First-principles data

Ag2O6TeTi (R3, #146)
functional: DFT-r2SCAN
energy spacing of the two uppermost valence bands: 0.00 eV

Na4Y3BiTe8 (R-3m)
functional: r2SCAN+rVV10
mean Na Bader volume: 10.1 Å³
mean Y Bader volume: 16.5 Å³
mean Bi Bader volume: 25.5 Å³
mean Te Bader volume: 48.4 Å³

Si2ON2 (Cmc21), N on Si's site
functional: r2SCAN with HSE06 band edges
unpaired-spin count for q = +1: 0.00
unpaired-spin count for q = 0: 1
unpaired-spin count for q = -1: 0.00
unpaired-spin count for q = -2: 1
unpaired-spin count for q = -3: 0.00

BaGa2Se4 (Cccm), Ga vacancy
functional: DFT-HSE06
remark: further charges may be stable
trap level Et − Ev (+3/+2): 0.01 eV
trap depth Ec − Et (+3/+2): 2.81 eV
trap level Et − Ev (+2/+1): 0.67 eV
trap depth Ec − Et (+2/+1): 2.14 eV
trap level Et − Ev (+1/-1): 1.16 eV
trap depth Ec − Et (+1/-1): 1.65 eV

LaNi3ZnAl (P2/m)
functional: DFT-r2SCAN
reflectance at a wavelength of 450 nm: 52 %
reflectance at a wavelength of 550 nm: 59 %
reflectance at a wavelength of 633 nm: 60 %
reflectance at a wavelength of 650 nm: 60 %

monoclinic hafnium(IV) oxide, pair made of a nitrogen substitutional on oxygen and a titanium substitutional on hafnium
functional: DFT-HSE06
trap level Et − Ev (-2/-3): 5.60 eV
trap depth Ec − Et (-2/-3): 0.08 eV

GeLi2Mg (F-43m, #216), (331) slab
functional: r2SCAN+rVV10
E_surf: 0.90 J m⁻²

MgO6Sr2Te (C2/m, #12), vacancy on the oxygen sublattice, 8j position, fractional coordinates 0.02, 0.26, 0.28, at the defect's most favourable allowed chemical potentials
functional: r2SCAN with HSE06 band edges
remark: further charges may be stable
E_form (EF at midgap): 1.46 eV